DFT results

At the r2SCAN with HSE06 band edges level, a Fe(Hf) center in Hf2N2S (P-3m1, #164) (remark: further charges may be stable) shows a no. of unpaired electrons for defect charge 0 of 4, a no. of unpaired electrons for defect charge -1 of 5 and a no. of unpaired electrons for defect charge -2 of 4.

According to r2SCAN+rVV10, C12H12N2Te2 (P-1) (at 6 GPa) has a hole eff. mass (directional harmonic avg.) of 0.762 m_0.

At the r2SCAN level, La2MgO2Se2 (P-4m2, #115) (evaluated at temperature T = 300 K) shows a median phonon group velocity (heat-carrying modes, minimum-κ direction) of 1.9 km/s and a median lifetime of heat-carrying phonons along the direction of lowest thermal conductivity of 40 ps.

At the r2SCAN+rVV10 shifted to the HSE06 gap level, C12H12O3 (P-1, #2) shows an E_onset (direct absorption, α = 1/μm) of 3.15 eV, a theoretical offset of the absorption onset above the band gap of 0.13 eV, an E_onset (direct absorption, α = 10/μm) of 3.39 eV, a direct-transition absorption coefficient α(589 nm) of 0.00 per μm and a maximum theoretical PV efficiency for a 0.5-micrometer-thick absorber (direct absorption only) of 3.0 %.

According to BLYP+D3, the Na3LuCl6(11-20) surface (R-3, #148) (14.0 Å slab) has a valence band maximum below the vacuum level of 6.7 eV.

According to r2SCAN, Ba2Rh4InSn3 (P-4m2, #115) (remark: metallic, and in good metals electrons carry most of the heat) has a Pugh's ductility index (B/G) of 3.37, a speed of longitudinal sound waves of 3.90 km/s, a shear-wave speed cs of 1.80 km/s, an average elastic wave velocity vm of 2.03 km/s, a Debye temperature TD of 211 K and a minimum phonon thermal conductivity of 0.51 W/m·K.

According to r2SCAN, Cu2Mg3GeO6 (C2/m, #12) has a formation enthalpy of -2.1 eV/atom.

According to r2SCAN+rVV10, CrTaSe5 (P21/m, #11) has an exfoliation energy of 27.71 meV/Å².

According to r2SCAN, the TbNb2N4(1 3 1) surface (Cmcm, #63) has a surface energy σ of 1.5 J/m2.

According to r2SCAN, Sr2YPt4In3 (P-4m2, #115) has a ρλ product along the least favorable axis of 41.8 ×10⁻¹⁶ Ω m².

According to r2SCAN, Hf2ZrNi2Pd2P4 (Pm, #6) has an ε2 at 3 eV excluding the intraband (Drude) term of 14 and an ε2 at 5 eV excluding the intraband (Drude) term of 9.0.

According to EV93, the TlMnCl3(0 0 1) surface (Pnma, #62) (21.7 Å slab) has a largest local spin magnetic moment μ_spin of 4.504 μB.

According to r2SCAN+SOC, electrons in SrCa4Te5 (I4/mmm) has a S at carrier concentration 1e+18 cm⁻³ and T = 300 K of -487 uV/K, a S at carrier concentration 1e+19 cm⁻³ and T = 300 K of -292 uV/K, a S at carrier concentration 1e+20 cm⁻³ and T = 300 K of -114 uV/K and a S at carrier concentration 1e+21 cm⁻³ and T = 300 K of -30 uV/K.

According to r2SCAN, the Pb4SnSeTe4(1 1 0) surface (I4mm, #107) (6.4 Å slab) has a surface electron affinity (EA) of 3.3 eV.

At the r2SCAN level, a Va(C)^{0} center in Mn4GaGeC2 (P-6m2, #187) (carbon-rich environment) shows a formation energy E_f of 0.4 eV.

At the r2SCAN+U and HSE06 level, Ga2V4O9 (C2/c) shows a wavenumber of the most intense infrared band of 454 cm^-1, an IIR of the strongest band of 2099 km/mol, a total intensity of the IR-active modes of 14668 km/mol and a highest polar LO phonon frequency of 742 cm^-1.

At the r2SCAN level, a-Hf0.8Pr0.2O1.63N0.18 on an AlGaAs2 substrate (remark: a learned potential made the glass; this method failed its lab check) shows a density of the dielectric of 8.453 g/cc and an ion-clamped dielectric constant of the insulator of 4.344.

At the r2SCAN+SOC level, electrons in La2H5 (I41/amd) (remark: The undoped crystal's own electrons and holes change the coefficient by 10 μV/K or more up to 10²¹ per cm³ at 300 K, up to 10²¹ at 600 K and up to 10²¹ at 900 K, and the second set's often at heavier doping and lower temperature too. Those values hang on the overlap, and on giving electrons and holes the same relaxation time. r2SCAN can close a real gap. HSE06 gives these bands no gap) shows a S at carrier concentration 1e+18 cm⁻³ and T = 600 K of -12 uV/K, a S at carrier concentration 1e+19 cm⁻³ and T = 600 K of -12 uV/K, a S at carrier concentration 1e+20 cm⁻³ and T = 600 K of -12 uV/K and a S at carrier concentration 1e+21 cm⁻³ and T = 600 K of -16 uV/K.

At the r2SCAN level, CaPd3PtB (P6/mmm, #191) shows a N(EF) including spin-orbit coupling of 0.31 per eV per atom.

At the r2SCAN+U level, Cs2LiNiF6 (C2/m, #12) shows an energy separation between the spin-up and spin-down valence band maxima of 0.88 eV and an opposite-spin conduction band edge above the CBM of 1.39 eV.

According to r2SCAN+rVV10, a film of Cu (100) [Fm-3m] on BaS (100) [Fm-3m] has a minimum atom–atom distance between film and substrate of 2.44 Å and an interfacial dipole energy of 2.25 eV.

At the r2SCAN+U level, Ra4LuMn3O12 (R-3m, #166) shows a zz component of the Lu electric-field-gradient tensor in its principal axis system of 5.06 ×10²¹ V/m², an electric field gradient asymmetry η at the lutetium nucleus of 0.00, a Lu quadrupolar coupling constant CQ (absolute value) of 427 MHz and a maximum lutetium nuclear quadrupole resonance (NQR) frequency of 91.6 MHz.

According to r2SCAN, Sc4AsS3 (Cmmm, #65) has a per-atom electron population of the occupied S(3p) states of 4.8 and an occupied S 3p band center relative to the Fermi level of -5.58 eV.

According to r2SCAN+rVV10, C6H14N4O8S2 (Cc, #9) has a theoretical energy band gap of 3.8 eV.

At the r2SCAN level, Fe4RuIr3 (I4/mmm, #139) shows a plasma energy ħω_p of 3.37 eV, an RMS Fermi velocity of 4.43 ×10⁵ m/s, an electrical resistivity times electron MFP of 19.8 ×10⁻¹⁶ Ω m², a lowest plasma frequency ωp of 3.03 eV, a ħω_p (max) of 3.53 eV and a ρλ product along the best axis of 18.0 ×10⁻¹⁶ Ω m².

According to HSE06, diffusion of interstitial H in zinc-blende ZnSe (singly negative) (remark: this method missed its lab check) has a migration energy for three-dimensional diffusion of 1.08 eV.

According to HSE06, a Nb(Hf) center in 1T-HfS2 has a zero-phonon line energy E_ZPL for capture of a hole by the defect with charge 0 of 0.96 eV, a structural relaxation energy after a defect of charge 0 captures a hole of 0.34 eV, a mean phonon energy of the q → q + 1 hole-capture transition with q = 0 of 35 meV, a lower limit on the Huang–Rhys factor for hole capture by a center of charge 0 of 9.7, a crossing-point barrier for nonradiative multiphonon hole capture by the center in charge state 0 of 0.28 eV and a photoluminescence peak energy for radiative recombination of a valence-band hole with the defect in charge state 0 of 0.62 eV.

According to r2SCAN+U, a substitutionally disordered alloy of ZnxNi1−xCr2O4 (x = 0.25) (Fd-3m, #227) has an average magnitude of the local Ni spin moment (atomic spheres) of 1.66 μB and an average magnitude of the local Cr spin moment (atomic spheres) of 2.43 μB.

According to HSE06, MnGa2O4 (I-4, #82) has a theoretical energy band gap of 3.0 eV.

According to r2SCAN, V2S3 (P21/m, #11) has a largest magnetic moment from the spin density integrated over an atomic sphere of 1.62 μB.

At the r2SCAN+rVV10 level, C16H10BrNO4 (P-1, #2) shows an energy spacing of the two uppermost valence bands of 0.00 eV.

According to r2SCAN, glassy Ge–As–Se (13 at.% Ge, 35 at.% As and 52 at.% Se) (remark: a learned potential made the glass) has a low-frequency dielectric constant of 10.887.